* Al_Si at the NiSi(100)/Si(111) interface, 1.3×10¹⁴ per cm²: HSE06 hybrid DFT (remark: the contact is strongly strained; the reference site may not be converged; an idealized interface; the same calculation in r2SCAN failed its lab check) interface segregation energy E_seg with respect to bulk Si -1.79 eV, energy of segregation to the interface from within NiSi -0.44 eV, transfer energy from bulk Si to bulk NiSi -1.34 eV
* Sr-Mg-In compound Sr2MgIn8 [P4/mmm]: r2SCAN meta-GGA indium 5s occupation number per atom 1.4, centre of gravity of the occupied In 5s states with respect to the Fermi energy -5.03 eV, indium 5p occupation number per atom 2.1, centre of gravity of the occupied In 5p states with respect to the Fermi energy -2.42 eV
* ZnZr2N (zinc zirconium nitride) [R3m]: rSCAN DOS near E_F (about ±0.2 eV) 0.507 states/eV per atom, mean Fermi speed 3.573 10⁵ m/s
* Y6PtS5 (yttrium platinum sulfide) [C2/m]: r2SCAN meta-GGA reflectance at 450 nm 26 %, reflectance at 550 nm 51 %, reflectance at 633 nm 58 %, reflectance at 650 nm 57 %
* MgSnGe2O6 [R3], two-dimensional crystal, 2 layers: rVV10 (remark: doubtful: this method may have relaxed the cell to another structure than the given one) cleaving energy 0.4 J/m^2
* Sr2GeSe4 [Ama2], F-on-Se substitution, site 4b at 0.25 0.08 0.81: r2SCAN+rVV10 with HSE06 band edges (remark: further charges may be stable) zero-phonon energy for hole capture at a centre of charge -1 1.61 eV, d_FC (hole capture, initial charge state -1) 0.78 eV, ⟨ħω⟩ (h⁺ capture, initial q = -1) 21 meV, HR factor S, lower limit (h⁺ capture, charge state -1) 37.9, classical barrier for nonradiative hole capture in charge state -1 0.22 eV, vertical emission energy for radiative hole capture by the -1 state 0.83 eV
* Tl4O3 [P21/m]: r2SCAN meta-GGA theoretical density 10.04 g/cc, energy above the convex hull of competing phases -21 meV/atom, atomisation energy per atom 3.14 eV/atom
* Zn11SnW12O48 (zinc tin tungsten oxide) [C2]: r2SCANh calculated band gap 1.6 eV
* KNaNp2Br8 (potassium sodium neptunium bromide) [P-1], Np-237 Moessbauer spectrometry: r2SCAN meta-GGA Np Mössbauer isomer shift with respect to NpAl2 30 mm/s
* Mn-Co-Zn compound MnCo3Zn2 [Cmmm]: r2SCAN meta-GGA spontaneous magnetization 1.22 T, spin polarization at the Fermi level -45 %
* LaCrWO6 (lanthanum chromium tungsten oxide) [P-31c]: r2SCAN+U B/G 2.70, speed of longitudinal sound waves 5.81 km s⁻¹, transverse speed of sound 2.89 km s⁻¹, Debye sound velocity v_D 3.25 km s⁻¹, Debye temperature θ_D 408 K, minimum lattice thermal conductivity κ_min 1.2 W/(m K)
* Na3Ag2Br5 (sodium silver bromide) [I4/mmm]: HSE06 hybrid DFT calculated band gap 2.7 eV
* CdZn3S2Se2 [Pm]: DFT (PBEsol) min. optical phonon freq. at Γ (imag. as negative) 47.05 cm⁻¹, average electronic part of the relative permittivity 6.709, orientationally averaged refractive index in the long-wavelength limit 2.590
* Eu4B4O11F2 [C2/c]: r2SCAN meta-GGA stiffness matrix element C46 -4.4 GPa
* Fe-Co-Ga compound FeCo3Ga2 [P4/mmm]: r2SCAN meta-GGA Fe RMS displacement per axis at 298 K 0.061 angstrom, Co RMS displacement per axis at 298 K 0.066 angstrom, Ga RMS displacement per axis at 298 K 0.066 angstrom
* Ge2TeSe [Pm], antisite Se on the Ge sublattice, site 1b at 0.46 0.5 0.47, in the growth that favours it most: r2SCAN+rVV10 with HSE06 band edges (remark: further charges may be stable) defect formation energy at the valence band maximum (q = 0) 0.85 eV